formula; space group; system; functional; remark; calculated E_gap [eV]; expt.
TlY4In3As8O32; I-42m; -; B3LYP; -; 4.01; -
ordered Ba0.5Sr0.5NiZnSiGe; C222; 1 + 1 superlattice; r2SCAN; -; 0.00; -
Y3TaO7; C2221; -; r2SCAN; -; 4.08; -
ZrEr3K3Se8; R-3m; -; HSE06; 4f levels left out; 2.16; -
IrAs3; Im-3; -; HSE06; -; 0.76; -
BaSb2O6; P4/mmm; +1% biaxial strain in the (001) plane; AM05; -; 0.00; -
CsGaUBr6; P-31c; -; HSE06; -; 2.61; -
NiCu2SiO5; C2/m; -; r2SCAN+U; -; 1.96; -
Ga3BN2P2; P-4m2; on the lattice of Al3BN2P2; sX-LDA; -; 0.75; -
C6H15NO4; P-3; -; HSE06; -; 7.27; -
HoBi2O4I; P4/mmm; -; HSE06; 4f levels left out; 2.19; -
Al5Ru6Ti; Cmmm; -; optPBE-vdW; -; 0.00; -
H3BO3; P32; -; HSE06; -; 8.18; -
ZrO2; C2/c; -; HSE06; -; 5.77; ZrO2 (phase not stated): band gap 5.8 eV (gate oxide)
Ca2AsN3; Cmc21; -; r2SCAN; -; 3.03; -
Al5Fe; P-62m; spins ferromagnetic; PBEsol; -; 0.00; -
ordered CsYS1.5Te0.5; P3m1; -3% biaxial strain in the (0001) plane; DD-RSH-CAM; -; 1.74; -
Y6SiSe2S3; C2/m; -; HSE06; -; 0.00; -
Sn3CaBr8; R-3m; -; r2SCAN+rVV10; -; 2.52; -
pyrochlore Hf2Gd2O7; -; -; HSE06; -; 5.00; -
HfSc2Te4; Cmmm; +2% biaxial strain in the (001) plane, other dimensions held; r2SCAN+SOC; -; 0.00; -
BaIn2SnBr6; R3; -; HSE06; -; 2.98; -
Be23Si5N22; Pm; -; r2SCAN; -; 3.37; -
VBa2O3; C2/m; on the lattice of Sr2VO3; HSE06; -; 1.14; -
RhLaTe; P3m1; -; HSE06; -; 0.00; -
LiCuAl2Se4; Pc; -; HSE06; -; 3.10; -
SrPdAg4; P-6m2; -; HSE06; -; 0.00; -
Ga4BNP4; R3m; -; HSE06; -; 0.49; -
Ni3Pd2Fe2; C2/m; +0.8% biaxial strain in the (001) plane; SOGGA; -; 0.00; -
La2SbP; R-3m; -; HSE06; -; 0.00; -
C6H4P4N2F8; P-1; -; DD-r2SCANH; -; 7.17; -
TiCu2K2Te4; C222; -; HSE06; -; 1.35; -